| Formula | Symmetry | Functional | Remark | Result |
|---|---|---|---|---|
| SnWO5 | I4mm | GGA-PBE | - | unit cell volume (14 atoms) 267.7 Å³ |
| intermetallic CaYSn2 | No. 38 | PET-OMAD-S (machine-learned potential) | - | unit cell volume 220.7 Å³; number of formula units Z 2; volume per atom 27.58 Å³ |
| intermetallic Mg5Rh4Cu | No. 123 | r²SCAN | - | unit cell volume 148.1 Å³; number of atoms in the cell 10 |
| YNi5 | P6/mmm | r2SCAN+rVV10 | - | unit cell volume (6 atoms) 78.60 Å³ |
| Ba2YBSe5 | No. 2 | r2SCAN+rVV10 | - | unit cell volume (18 atoms) 503.8 Å³ |
| TlCrGeS4 | No. 10 | r²SCAN | - | unit cell volume 161.8 Å³; number of formula units Z 1 |
| C11b Ti2Pd | - | HSE | - | unit cell volume (6 atoms) 95.12 Å³; volume per atom 15.85 Å³ |
| RbFeO6Cl | No. 149 | PBE0 | - | unit cell volume (9 atoms) 120.6 Å³ |
| intermetallic TiIn | No. 123 | r2SCAN+rVV10 | - | unit cell volume (2 atoms) 37.80 Å³; volume per atom 18.90 Å³ |
| Ti6CuHgC3Bi | No. 160 | r²SCAN | - | unit cell volume (hexagonal axes) 521.6 Å³; number of formula units Z 3; volume per atom 14.49 Å³ |
| silver thallium telluride AgTlTe | No. 62 | MACE-MPA-0 (machine-learned potential) | - | unit cell volume 353.0 Å³; number of atoms in the cell 12 |
| BaPd2As2 | P4/mmm | GGA-PBEsol | - | unit cell volume (5 atoms) 105.5 Å³ |
| ordered Ta0.8Nb0.2W | No. 123 | PET-MAD-S 1.6 (machine-learned potential) | - | unit cell volume 168.8 Å³; number of atoms in the cell 10 |
| silver mercury aluminum telluride AgHg2AlTe4 | No. 121 | r²SCAN | - | unit cell volume 528.7 Å³; number of formula units Z 2 |
| Al5N3P2 | No. 166 | LDA | - | unit cell volume (hexagonal axes) 322.5 Å³; number of formula units Z 3 |
| Sr2CuAgZn | Cm | GGA-PBEsol | - | unit cell volume (Z = 2) 245.2 Å³ |
| yttrium cadmium niobium oxide YCd2NbO6 | No. 146 | r²SCAN | - | unit cell volume (hexagonal axes) 396.6 Å³; number of atoms in the cell 30 |
| TiTaNb2Co8 | R3m | MACE-MPA-0 (machine-learned potential) | - | unit cell volume (hexagonal axes, Z = 3) 457.0 Å³; volume per atom 12.70 Å³ |
| intermetallic Nb10W | No. 12 | HSEsol | - | unit cell volume (22 atoms) 379.1 Å³ |
| tungsten titanium sulfide WTiS4 | No. 8 | rev-vdW-DF2 | - | unit cell volume (12 atoms) 218.7 Å³ |
| intermetallic SrIn7 | No. 225 | r²SCAN | - | unit cell volume 876.8 Å³; number of formula units Z 4 |
| Pb2Mg5S4Se3 | No. 160 | r²SCAN | - | unit cell volume (hexagonal axes, 42 atoms) 1137 Å³ |
| intermetallic RhPtNiAl3 | No. 99 | r²SCAN | - | unit cell volume 78.82 Å³; number of formula units Z 1 |
| titanium phosphide TiP | No. 194 | GGA-PBE | - | unit cell volume (Z = 4) 124.1 Å³; volume per atom 15.51 Å³ |
| TiW2B4 | P42/mmc | r²SCAN | - | unit cell volume 133.4 Å³; number of atoms in the cell 14 |
| titanium tantalum telluride TiTa2Te4 | No. 12 | GGA-PBEsol | - | unit cell volume 323.7 Å³; number of atoms in the cell 14; volume per atom 23.12 Å³ |
| samarium indium telluride Sm2InTe | No. 63 | r2SCAN+rVV10 | - | unit cell volume (Z = 4) 479.7 Å³ |
| NaLiCa2AsP | Pm | r²SCAN | - | unit cell volume 301.7 Å³; number of atoms in the cell 12; volume per atom 25.14 Å³ |
| GaAs | P42/mnm | GGA-PBEsol | - | unit cell volume 194.6 Å³; number of formula units Z 4 |
| yttrium manganese germanide YMn2Ge2 | No. 139 | LDA | - | unit cell volume (Z = 2) 157.0 Å³; volume per atom 15.70 Å³ |
| intermetallic MnFeCoPd | No. 119 | GGA-PBEsol | not the ground state | unit cell volume 93.16 Å³; number of formula units Z 2 |
| La2ThO4Te | No. 123 | r2SCAN+rVV10 | - | unit cell volume 152.9 Å³; number of formula units Z 1 |